Formula & Space group & System & Theory & Remark & Result \\
\hline
tetragonal NiRhCu2 & P4mm & - & r2SCAN & - & Ni magnetic moment 0.77 μB; Rh magnetic moment 0.81 μB \\
SiP2O7 & P63/m & - & r2SCAN & doubtful & average distance from each atom to its closest neighbor 1.540 angstrom \\
amorphous Hf74Zr18La8 oxynitride with 37% N & - & - & r²SCAN+rVV10 & a learned potential made the glass & mass per unit volume 8.752 g/cc; modulus of elasticity 143.240 GPa; mean cation coordination number 6.027; avg. bond length 2.166 angstrom; formation energy -2.929 eV atom⁻¹ \\
rhombohedral CaGeIn4Se8 & R3m & using the CaGeIn4S8 cell parameters & r²SCAN+D3(BJ) & doubtful: a control may not isolate what it is meant to, or may not be quite as described & calculated band gap 0.0 eV \\
orthorhombic BeSc2Se4 & Pnma & temperature: 300 & r2SCAN & - & maximum directional lattice thermal conductivity at 300 K from the Boltzmann transport equation with r2SCAN 5.91 W/m·K; average lattice thermal conductivity κ_L at 300 K without isotope scattering (Boltzmann transport equation, r2SCAN) 5.21 W/m·K; r2SCAN BTE 4ph share of heat-carrying phonon scattering at T = 300 K 5.5 %; phonon mean free path at 50% cumulative lattice thermal conductivity at 300 K (BTE, r2SCAN) 65.5 nm; r2SCAN-BTE κ_l ∥ a at 300 K 4.19 W/m·K; κ_lat,b (300 K, BTE, r2SCAN) 5.14 W/m·K \\
trigonal Ba3Ge6O12N2 & P-3 & holes & r²SCAN with spin–orbit coupling & - & S (900 K, doping 1e+18 cm⁻³) 801 uV/K; S (900 K, doping 1e+19 cm⁻³) 603 uV/K; S (900 K, doping 1e+20 cm⁻³) 404 uV/K; S (900 K, doping 1e+21 cm⁻³) 206 uV/K \\
hexagonal Zn (0001)/rhombohedral SrUO4 (01-12) junction & - & - & r²SCAN+rVV10 & this method failed a lab check: work of separation & separation work 0.80 J m⁻² \\
Hf2TiInC & P4/mmm & - & PET-OMat-S (machine-learned potential) & - & bulk modulus 142 GPa \\
Al0.25Ga0.75As0.5625Sb0.4375/In0.375Ga0.625As on InP(001) & - & - & HSE06 with spin–orbit coupling & - & conduction band offset of the second layer with respect to the first layer -0.611 eV; valence band offset of the first layer with respect to the second layer 0.199 eV; calculated bandgap of the first layer 1.015 eV; calculated bandgap of the second layer 0.602 eV \\
Np2VCl8 & C2/m & - & r²SCAN+U+rVV10 & - & mean net atomic charge of Np from Bader analysis 2.07 e; mean net atomic charge of V from Bader analysis 1.45 e; mean net atomic charge of Cl from Bader analysis -0.70 e \\
monoclinic Cs2TcBr2Cl4 & C2/m & - & r²SCAN+rVV10 & - & energy above the convex hull 30 meV per atom; atomization energy per atom 3.45 eV atom⁻¹; crystal density 4.06 g/cc \\
monoclinic Ca2Si5N8 & Cc & (001)-oriented surface & r2SCAN & may be polar & E_surf 2.2 J m⁻² \\
α-Na2IrO3 & - & - & MS2 & - & enthalpy of formation -1.2 eV atom⁻¹ \\
BaP2 & P21/c & Ba vacancy, site 2a at 0 0 0, in the growth that favours it most & r²SCAN+rVV10 with HSE06 band edges & - & E_form (E_F at midgap) 1.41 eV \\
tetragonal ZnIrNbO6 & P4_2nm & - & r2SCAN & - & EFG V_zz (Zn) -3.55 ×10²¹ V/m²; asymmetry parameter of the electric field gradient at Zn 0.74; absolute value of eQV_zz/h at the zinc nucleus 10.5 MHz; highest-frequency Zn NQR line 2.90 MHz; EFG V_zz (Nb) 6.84 ×10²¹ V/m²; asymmetry parameter of the electric field gradient at Nb 0.66 \\
a-In–Ga–Zn–O (29.2 at.% In, 6.6 at.% Ga, 5.3 at.% Zn and 58.9 at.% O) & - & - & r²SCAN+rVV10 & a learned potential made the glass & average Born effective charge of Ga 2.99 e; average Born effective charge of In 3.26 e; average Born effective charge of O -2.15 e; average Born effective charge of Zn 2.19 e \\
rhombohedral Ni3In2SbO8 & R-3m & - & r2SCAN & - & crystal density 6.49 g/cc; formation energy ΔE_cp relative to the most competing phases 99 meV per atom; atomization energy per atom 4.54 eV atom⁻¹; DOS(E_F) 0.16 per eV per atom \\
Ca2GeO4 & Pnma & - & r²SCAN shifted to the HSE06 gap & - & index of refraction along a at a wavelength of 589 nm 1.71; refractive index along the b axis at 589 nm 1.73; c-axis refractive index at 589 nm 1.75 \\
trigonal Mg3In2S6 & P3m1 & - & r²SCAN+rVV10 & - & occupation n_5s per In atom 0.9; occupied In 5s band center relative to the valence band maximum -6.21 eV; occupation n_5p per In atom 1.5; occupation n_3p per S atom 5.1; occupied S 3p band center relative to the valence band maximum -1.95 eV \\
orthorhombic ZrTaGa & Ima2 & - & r2SCAN & - & resistivity–mean free path product along the worst axis 30.0 ×10⁻¹⁶ Ω m² \\
Ba2Au3Sn & Pmm2 & - & r2SCAN & - & mean net atomic charge of Ba from Bader analysis 1.34 e; mean net atomic charge of Au from Bader analysis -0.83 e; mean net atomic charge of Sn from Bader analysis -0.20 e \\
trigonal La2Pd12As7 & P-3 & - & r2SCAN & - & intraband plasma frequency 2.67 eV; root mean square (RMS) electron velocity on the Fermi surface 3.26 ×10⁵ m/s; interconnect figure of merit ρλ 24.4 ×10⁻¹⁶ Ω m²; ω_p,min 2.12 eV; highest plasma frequency ω_p in any direction 3.53 eV; product of bulk resistivity and mean free path (ρ_0λ) along the optimal axis 14.9 ×10⁻¹⁶ Ω m² \\
monoclinic Sr3Ir2As4 & C2/m & - & r2SCAN & - & enthalpy of formation -0.9 eV atom⁻¹ \\
monoclinic BiBr3 & C2/m & (001) biaxial strain, ε = +1% & HSE06 & - & calculated band gap 3.5 eV \\
monoclinic K3Ho2YSe6 & C2/m & - & r²SCAN+rVV10 shifted to the HSE06 gap & - & n(589 nm, E ⊥ ab) 2.30; index of refraction along a at a wavelength of 589 nm 2.46; refractive index along the b axis at 589 nm 2.46 \\
orthorhombic Y3Sc4Ir4 & Immm & - & r2SCAN & - & lightness (L*) 73; colour parameter a* 3; CIE 1976 b* coordinate 1; C* 3 \\
rhombohedral ordered Mg0.5Zn0.5O & R-3m & missing magnesium atom & HSE06 & - & (2+/−) defect level above the top of the valence band 0.57 eV; (2+/−) defect level below the bottom of the conduction band 3.90 eV; (−/2−) defect level above the top of the valence band 0.78 eV; (−/2−) defect level below the bottom of the conduction band 3.69 eV \\
LaCoSi2 & R-3m & - & r2SCAN & - & wavelength of the reflectance dip 630 nm; reflectivity at the dip wavelength 39 % \\
tetragonal Cs2SiCl4Br2 & I4/mmm & - & HSE06+BSE & - & binding energy of the lowest zero-momentum exciton 1.569 eV; first bright exciton energy E_X 3.277 eV \\
monoclinic TaNb2P3 & Cm & neutral native phosphorus interstitial, 48 atoms per supercell, pure elements as reference & LDA & doubtful: it includes the strain energy of another functional's geometry & energy of formation 2.4 eV \\
Hf2Pd8P & Immm & - & r2SCAN & - & ε_1 at 633 nm 13; ε″(633 nm) 18 \\
rhombohedral Ni3Pd3Pt & R-3 & - & r2SCAN & - & calculated band gap with SOC 0.00 eV \\